| formula | space group | case | method | result |
|---|---|---|---|---|
| SrAgCrSe3 | P21/m | Cu substituting for Ag, 1 in 4 | PBEsol+DMFT | maximum long-time d-shell magnetic moment in the paramagnetic phase 3.257 μB; maximum instantaneous local moment of a d shell 3.451 μB |
| CaCo2Sn2 | No. 139 | - | PBEsol+DMFT | maximum long-time d-shell magnetic moment in the paramagnetic phase 0.246 μB; maximum instantaneous local moment of a d shell 1.421 μB; mass enhancement m*/m 1.464 |
| MoWAl2Co4 | No. 38 | - | PBEsol+DMFT | maximum long-time d-shell magnetic moment in the paramagnetic phase 0.309 μB; maximum instantaneous local moment of a d shell 1.761 μB; mass enhancement m*/m 1.435 |
| CuO | P42/mmc | - | PBEsol+DMFT | maximum long-time d-shell magnetic moment in the paramagnetic phase 0.830 μB; maximum instantaneous local moment of a d shell 0.936 μB |
| Fe2Co3Al | No. 164 | - | PBEsol+DMFT | maximum long-time d-shell magnetic moment in the paramagnetic phase 2.491 μB; maximum instantaneous local moment of a d shell 2.719 μB |
| Ni2Se3 | No. 148 | - | PBEsol+DMFT | maximum long-time d-shell magnetic moment in the paramagnetic phase 0.151 μB; maximum instantaneous local moment of a d shell 1.089 μB; mass enhancement m*/m 1.245 |
| K3RhO4 | No. 139 | - | PBEsol+DMFT | maximum long-time d-shell magnetic moment in the paramagnetic phase 0.485 μB; maximum instantaneous local moment of a d shell 1.446 μB |
| CoPt2Ni | No. 10 | +2.4% biaxial strain parallel to (001), zero out-of-plane strain | PBEsol+DMFT | maximum long-time d-shell magnetic moment in the paramagnetic phase 1.787 μB; maximum instantaneous local moment of a d shell 1.957 μB |